La2Au6Al (P-3m1, No. 164), neutral H interstitial (H_i), 27-atom supercell, elemental reference states by rMS-RPBEl (remark: doubtful: it includes the strain energy of another functional's geometry) => formation energy 1.36 eV
Ag2PdCr2O6 (C2/m) by HSE06 => computed least direct gap 2.77 eV
Fr2LiEuAt6 (Fm-3m, No. 225) by r2SCAN+rVV10 => mean Bader charge (Fr) 0.84 e, mean Bader charge (Li) 0.90 e, mean Bader charge (Eu) 1.58 e, mean Bader charge (At) -0.69 e
Nd2Fe12P7 (P-6) by r2SCAN => interband ε2 (0.5 eV) 62, interband ε2 (0.75 eV) 47, interband ε2 (1 eV) 37, interband ε2 (1.25 eV) 31, interband ε2 (1.5 eV) 25, interband ε2 (2 eV) 19
V2CrFe3Si2 (Pn-3m), (210) surface by r2SCAN => surface energy 2.69 J/m²
Mg2CoCr3S8 (R-3m) by r2SCAN => energy above hull 37 meV/atom, cohesive energy 4.13 eV/atom, density 3.37 g/cm³
Cs2CuMoS4 (Fddd) by r2SCAN+rVV10 shifted to the HSE06 gap => refractive index at long wavelengths 2.29, electronic permittivity 5.23, refractive index at 589 nm 2.30, birefringence at long wavelengths 0.179, birefringence at 589 nm 1.078, onset of direct absorption at 1 per μm 1.25 eV
SrPdRuGe2 (I-4m2), (100) surface, 8.4 Å film by PBEsol => surface energy 1.39 J/m²
Ni-struvite (NH4NiPO4·6H2O) by r2SCAN+U+rVV10 => energy above hull 0.0 meV/atom, density 2.02 g/cm³
ScMgGe2 (P4/mmm, No. 123) by r2SCAN => volume 18.4 Å³ per atom
Na4CdTeO6 (C2, No. 5) by r2SCAN + spin-orbit coupling => valence spin splitting 12 meV, conduction spin splitting 0.00 meV
Eu2(CN2)F2 (P-3m1, No. 164) by HSE06 => computed band gap 2.18 eV
MgScTi (P3m1) by HSE12 => lowest optical phonon at the zone centre (negative if imaginary) 100.2 cm⁻¹
L12 Pt3In, +2.25% uniaxial deformation along [111], cell otherwise fixed by r2SCAN => lowest optical phonon at the zone centre (negative if imaginary) 88.04 cm⁻¹
ZrNb2Sn (Cmcm, No. 63) by r2SCAN => unscreened plasma energy of free electrons 4.09 eV, least unscreened plasma energy over polarisations 2.55 eV, lowest plasmon 17.85 eV, sunlight absorbed by an opaque piece 42 %, daylight through a 10 nm film 21 %, width of hyperbolic range 0.00 eV
Ba2GaNbO6 (Fm-3m, No. 225) by HSE06 => computed band gap 4.81 eV
B1 BaO by BEEF-vdW, with its ensemble's spread => formation energy -2.63 eV per atom [experimental value: formation enthalpy -558 kJ/mol (298 K)]
Pt4Sb (I4/m, No. 87) by TM => computed band gap 0.00 eV
ordered MnP0.25Sb0.25As0.5 (Cm, No. 8) by MACE-MPA-0 (machine-learned potential) => formation energy -0.26 eV per atom
ZrCo6Ge6 (Immm, No. 71) by r2SCAN => reflectance (450 nm) 47 %, reflectance (550 nm) 46 %, reflectance (633 nm) 43 %, reflectance (650 nm) 43 %
NaMgH3 (Pnma) by r2SCAN => electron density of states mass 0.52 m_e, effective density of conduction states at 300 K 9.5e+18 per cm³, distance to the next conduction band 0.00 eV, hole mass 1.3 m_e, hole density of states mass 1.4 m_e, effective density of valence states at 300 K 4e+19 per cm³
Ag4SrP2 (R-3m, No. 166) by r2SCAN (remark: without LO-TO splitting) => highest zone-center phonon frequency 235 cm⁻¹
Pt3Fe3Cu2 (Cmmm, No. 65), in the Ni3Fe3Cu2 lattice by r2SCAN => density of states within about 0.2 eV of the Fermi level 0.504 states/eV per atom, spin polarisation near the Fermi level -51.60 %, largest spin moment on one atom 3.092 μB
Cs3Sc2Cl9 (R-3c, No. 167), at a temperature of 300 K by r2SCAN+rVV10 => lattice thermal conductivity 0.61 W/(m K), isotopically pure lattice thermal conductivity 0.62 W/(m K), lattice thermal conductivity in 100 nm grains 0.54 W/(m K), lattice thermal diffusivity 0.46 mm²/s, isochoric heat capacity 1.34 MJ/(m³ K), heat capacity weighted anharmonic linewidth percent of frequency 4.8
TiIr2 (Immm), no spin by r2SCAN => volume 14.6 Å³ per atom
LaCeAl2O6 (P4/mmm) by r2SCAN+U => nearest neighbours (Al–O) 1.88 Å, nearest neighbours (Ce–O) 2.66 Å, nearest neighbours (La–O) 2.67 Å
CsAgCaBr4 (P21/m, No. 11) by HSE06 => computed band gap 4.41 eV
TiMn4Mo (F-43m) by PBEsol (remark: doubtful: the average over energy may be far from the value at the Fermi level itself, and can even change the other way) => density of states within about 0.2 eV of the Fermi level 1.599 states/eV per atom
Ta2IrRu5Si4 (I4/mmm, No. 139) by r2SCAN => bulk modulus 278 GPa
CaCd2P2 (P-3m1, No. 164), at a temperature of 300 K by r2SCAN => frequency below which heat is carried (50%) 42 cm-1, frequency below which heat is carried (90%) 98 cm-1
Gd4Pd3PtBi4 (P-43m, No. 215) by TASK => density of states within about 0.4 eV of the Fermi level 0.038 states/eV per atom, spin polarisation near the Fermi level 6.64 %, largest spin moment on one atom 6.812 μB
CoPtIrO6 (P-31c, No. 163) by r2SCAN+U => shear modulus 63.0 GPa, Young's modulus 165 GPa, Poisson ratio 0.31, density 9.19 g/cm³, hydrostatic bulk modulus 136 GPa, universal anisotropy index 1.1